First-principles data

Crystal; Space group; Theory; Result; measured
monoclinic K2TlF3; No. 12; r2SCAN; "computed minimum direct band gap 4.39 eV; computed band gap with SOC 4.04 eV"; -
cubic Sr (strontium); No. 225; r2SCAN; "volume dependence of the magnetic moment, ∂ln m/∂ln V 0.10; bulk modulus B 12.4 GPa"; bulk modulus = 11.6 GPa (298 K, isothermal)